Calculated properties

According to r2SCAN+U+rVV10, Mn4SiO4(TeO3)Br2 (space group P21/m) has a mean phonon frequency ⟨ω⟩ for Mn atoms of 181 cm-1, a mean phonon frequency ⟨ω⟩ for Si atoms of 576 cm-1, a mean phonon frequency ⟨ω⟩ for O atoms of 451 cm-1, a mean phonon frequency ⟨ω⟩ for Te atoms of 172 cm-1 and a mean phonon frequency ⟨ω⟩ for Br atoms of 98 cm-1.
At the r2SCAN+U level, cubic RbVF3 (space group Pm-3m) shows a mean phonon frequency ⟨ω⟩ for Rb atoms of 94 cm-1, a mean phonon frequency ⟨ω⟩ for V atoms of 265 cm-1 and a mean phonon frequency ⟨ω⟩ for F atoms of 259 cm-1.
According to DFT (r2SCAN), hexagonal Sr7H12Cl2 (space group P-6) has a mean phonon frequency ⟨ω⟩ for Sr atoms of 120 cm-1, a mean phonon frequency ⟨ω⟩ for H atoms of 827 cm-1 and a mean phonon frequency ⟨ω⟩ for Cl atoms of 145 cm-1.
According to DFT (r2SCAN), delafossite CuRhO2 (space group R-3m) has a mean phonon frequency ⟨ω⟩ for Cu atoms of 165 cm-1, a mean phonon frequency ⟨ω⟩ for Rh atoms of 260 cm-1 and a mean phonon frequency ⟨ω⟩ for O atoms of 531 cm-1.
At the DFT (r2SCAN) level, monoclinic cesium hydrogen sulfate (space group P21/c) shows a mean phonon frequency ⟨ω⟩ for Cs atoms of 57 cm-1, a mean phonon frequency ⟨ω⟩ for H atoms of 1629 cm-1, a mean phonon frequency ⟨ω⟩ for S atoms of 666 cm-1 and a mean phonon frequency ⟨ω⟩ for O atoms of 485 cm-1.
At the r2SCAN+rVV10 level, Al2Te5 (space group C2/m) shows a mean phonon frequency ⟨ω⟩ for Al atoms of 268 cm-1 and a mean phonon frequency ⟨ω⟩ for Te atoms of 96 cm-1.
According to DFT (r2SCAN), tetragonal K2Li(NH2)3 (space group P42/m) has a mean phonon frequency ⟨ω⟩ for K atoms of 119 cm-1, a mean phonon frequency ⟨ω⟩ for Li atoms of 371 cm-1, a mean phonon frequency ⟨ω⟩ for N atoms of 376 cm-1 and a mean phonon frequency ⟨ω⟩ for H atoms of 1522 cm-1.
According to DFT (r2SCAN), trigonal EuSnTeO6 (space group P312) has an average phonon frequency of 340 cm-1, a Debye temperature from the mean phonon frequency of 653 K, a zero-point vibrational energy of 63.3 meV per atom and a specific heat at constant volume at 298 K of 0.353 J g⁻¹ K⁻¹.
According to DFT (r2SCAN), monoclinic Sr2TiO(PO4)2 (space group Cc) has a mean phonon frequency ⟨ω⟩ for Sr atoms of 126 cm-1, a mean phonon frequency ⟨ω⟩ for Ti atoms of 316 cm-1, a mean phonon frequency ⟨ω⟩ for P atoms of 639 cm-1 and a mean phonon frequency ⟨ω⟩ for O atoms of 493 cm-1.
At the DFT (r2SCAN) level, Ba2Mn2As2O (space group C2/m) shows a mean phonon frequency ⟨ω⟩ for Ba atoms of 86 cm-1, a mean phonon frequency ⟨ω⟩ for Mn atoms of 182 cm-1, a mean phonon frequency ⟨ω⟩ for As atoms of 147 cm-1 and a mean phonon frequency ⟨ω⟩ for O atoms of 295 cm-1.
At the DFT (r2SCAN) level, rhombohedral Y3BiRu4O14 (space group R-3m) shows a mean phonon frequency ⟨ω⟩ for Y atoms of 162 cm-1, a mean phonon frequency ⟨ω⟩ for Bi atoms of 98 cm-1, a mean phonon frequency ⟨ω⟩ for Ru atoms of 243 cm-1 and a mean phonon frequency ⟨ω⟩ for O atoms of 426 cm-1.
At the DFT (r2SCAN) level, monoclinic Cu2Al2TeSe3 (space group C2) shows a mean phonon frequency ⟨ω⟩ for Cu atoms of 116 cm-1, a mean phonon frequency ⟨ω⟩ for Al atoms of 300 cm-1, a mean phonon frequency ⟨ω⟩ for Te atoms of 123 cm-1 and a mean phonon frequency ⟨ω⟩ for Se atoms of 157 cm-1.
At the DFT (r2SCAN) level, monoclinic potassium yttrium polyphosphate (space group C2/c) shows a mean phonon frequency ⟨ω⟩ for K atoms of 102 cm-1, a mean phonon frequency ⟨ω⟩ for Y atoms of 183 cm-1, a mean phonon frequency ⟨ω⟩ for P atoms of 642 cm-1 and a mean phonon frequency ⟨ω⟩ for O atoms of 528 cm-1.
At the DFT (r2SCAN) level, Hg2ZnS3 (space group Cmc21) shows a mean phonon frequency ⟨ω⟩ for Hg atoms of 56 cm-1, a mean phonon frequency ⟨ω⟩ for Zn atoms of 145 cm-1 and a mean phonon frequency ⟨ω⟩ for S atoms of 248 cm-1.
At the r2SCAN+U level, trigonal Ba3Fe3NbSi2O14 (space group P321) shows a mean phonon frequency ⟨ω⟩ for Ba atoms of 101 cm-1, a mean phonon frequency ⟨ω⟩ for Fe atoms of 267 cm-1, a mean phonon frequency ⟨ω⟩ for Nb atoms of 228 cm-1, a mean phonon frequency ⟨ω⟩ for Si atoms of 576 cm-1 and a mean phonon frequency ⟨ω⟩ for O atoms of 437 cm-1.
At the DFT (r2SCAN) level, Mg2GeO4 (space group Pnma) shows a mean phonon frequency ⟨ω⟩ for Mg atoms of 320 cm-1, a mean phonon frequency ⟨ω⟩ for Ge atoms of 304 cm-1 and a mean phonon frequency ⟨ω⟩ for O atoms of 477 cm-1.
At the r2SCAN+rVV10 level, orthorhombic C6H8MnO4S2 (space group P21212) shows a mean phonon frequency ⟨ω⟩ for Mn atoms of 184 cm-1, a mean phonon frequency ⟨ω⟩ for H atoms of 1666 cm-1, a mean phonon frequency ⟨ω⟩ for C atoms of 830 cm-1, a mean phonon frequency ⟨ω⟩ for O atoms of 493 cm-1 and a mean phonon frequency ⟨ω⟩ for S atoms of 306 cm-1.
According to DFT (r2SCAN), α-copper pyroarsenate has a mean phonon frequency ⟨ω⟩ for Cu atoms of 198 cm-1, a mean phonon frequency ⟨ω⟩ for As atoms of 325 cm-1 and a mean phonon frequency ⟨ω⟩ for O atoms of 458 cm-1.
According to r2SCAN+rVV10, monoclinic AgAlP2S6 (space group C2) has a mean phonon frequency ⟨ω⟩ for Ag atoms of 57 cm-1, a mean phonon frequency ⟨ω⟩ for Al atoms of 253 cm-1, a mean phonon frequency ⟨ω⟩ for P atoms of 409 cm-1 and a mean phonon frequency ⟨ω⟩ for S atoms of 254 cm-1.
According to DFT (r2SCAN), Ba2MgSeO6 (space group Fm-3m) has a mean phonon frequency ⟨ω⟩ for Ba atoms of 129 cm-1, a mean phonon frequency ⟨ω⟩ for Mg atoms of 249 cm-1, a mean phonon frequency ⟨ω⟩ for Se atoms of 312 cm-1 and a mean phonon frequency ⟨ω⟩ for O atoms of 408 cm-1.
At the DFT (r2SCAN) level, orthorhombic K2ZnO2 (space group Ibam) shows a mean phonon frequency ⟨ω⟩ for K atoms of 133 cm-1, a mean phonon frequency ⟨ω⟩ for Zn atoms of 182 cm-1 and a mean phonon frequency ⟨ω⟩ for O atoms of 328 cm-1.
According to DFT (r2SCAN), hexagonal divanadium nitride has a mean phonon frequency ⟨ω⟩ for V atoms of 276 cm-1 and a mean phonon frequency ⟨ω⟩ for N atoms of 595 cm-1.
According to r2SCAN+rVV10, SnGeSe2 (space group Pmc21) has a mean phonon frequency ⟨ω⟩ for Sn atoms of 90 cm-1, a mean phonon frequency ⟨ω⟩ for Ge atoms of 129 cm-1 and a mean phonon frequency ⟨ω⟩ for Se atoms of 129 cm-1.
At the DFT (r2SCAN) level, rhombohedral MgZr(BO3)2 (space group R-3) shows a mean phonon frequency ⟨ω⟩ for Mg atoms of 297 cm-1, a mean phonon frequency ⟨ω⟩ for Zr atoms of 208 cm-1, a mean phonon frequency ⟨ω⟩ for B atoms of 895 cm-1 and a mean phonon frequency ⟨ω⟩ for O atoms of 512 cm-1.